First-principles data

Task: estimate the PET-OMat-S (machine-learned potential) result for MgSe (Pmmn).
Answer: unit cell volume 349.0 Å³ and number of atoms in the cell 12

Q: What does HSE give for Zr<sub>4</sub>RuCu (Cmmm)?
A: The conventional cell volume (12 atoms) is 229.4 Å³.